C15 Ni2Hf in Fd-3m / r2SCAN meta-GGA (remark: without LO-TO splitting) / highest phonon wavenumber at q = 0 (without LO–TO splitting) 354 cm-1
MoIr5 in Cmmm, on the lattice of CrIr5 / MACE-MPA-0 (machine-learned potential) (remark: without LO-TO splitting) / highest phonon wavenumber at q = 0 (without LO–TO splitting) 209 cm-1